DFT results

| Crystal | Symmetry | Case | Theory | Result |
|---|---|---|---|---|
| SnTe2 | R-3m | 119Sn Mössbauer spectrum | r²SCAN+rVV10 | Sn isomer shift relative to CaSnO3 or SnO2 1.98 mm/s; tin quadrupole splitting Δ -0.12 mm/s; zz component of the Sn electric-field-gradient tensor in its principal axis system 1.49 ×10²¹ V/m²; asymmetry parameter η of the Sn EFG tensor 0.00 |
| Ag3Sn3Se8 (silver tin selenide) | #166 | 119Sn nuclear gamma resonance (NGR) spectrum | r²SCAN+rVV10 | Sn isomer shift relative to CaSnO3 or SnO2 1.53 mm/s; tin quadrupole splitting Δ -0.45 mm/s; zz component of the Sn electric-field-gradient tensor in its principal axis system 5.37 ×10²¹ V/m²; asymmetry parameter η of the Sn EFG tensor 0.29 |
| ScPdAuSn intermetallic | #216 | 119Sn nuclear gamma resonance (NGR) spectrum | r2SCAN | Sn isomer shift relative to CaSnO3 or SnO2 1.55 mm/s; tin quadrupole splitting Δ 0.00 mm/s |